At the r²SCAN level, Heusler YAu2In shows an elastic stiffness C11 of 119 GPa, an elastic stiffness C12 of 92.8 GPa and an elastic stiffness C44 of 32.6 GPa.
According to r²SCAN, Pd5Pt6Zn in Immm has an elastic stiffness C44 of 66.5 GPa, an elastic stiffness C55 of 99.7 GPa and an elastic stiffness C66 of 70.8 GPa.
According to r²SCAN+rVV10, C10H6F4O4 in P21/c has an elastic stiffness C46 of -0.7 GPa.
According to r²SCAN and HSE06, Sm3NiAlS7 in P63 has an elastic stiffness C11 of 113 GPa, an elastic stiffness C12 of 35.0 GPa, an elastic stiffness C13 of 50.8 GPa, an elastic stiffness C33 of 101 GPa and an elastic stiffness C44 of 39.2 GPa.
According to r²SCAN, Al5C3N in P63mc has an elastic stiffness C11 of 354 GPa, an elastic stiffness C12 of 119 GPa, an elastic stiffness C13 of 61.3 GPa, an elastic stiffness C33 of 393 GPa and an elastic stiffness C44 of 111 GPa.
At the r²SCAN level, MoCr2Ga in Ama2 shows an elastic stiffness C44 of 113 GPa, an elastic stiffness C55 of 97.6 GPa and an elastic stiffness C66 of 88.9 GPa.
At the r²SCAN level, Sr4Mg3F14 in P-62m shows an elastic stiffness C11 of 122 GPa, an elastic stiffness C12 of 51.5 GPa, an elastic stiffness C13 of 60.5 GPa, an elastic stiffness C33 of 128 GPa and an elastic stiffness C44 of 42.6 GPa.
According to r²SCAN, AgScCr2O8 in I-4m2 has an elastic stiffness C11 of 181 GPa, an elastic stiffness C12 of 46.2 GPa, an elastic stiffness C13 of 87.1 GPa, an elastic stiffness C33 of 227 GPa, an elastic stiffness C44 of 24.9 GPa and an elastic stiffness C66 of 13.6 GPa.